According to r²SCAN with HSE06 band edges, TiRu in contact with O-terminated diamond(001) (remark: this method failed its lab check) has an electron injection barrier of 3.80 eV and a hole injection barrier of 1.50 eV.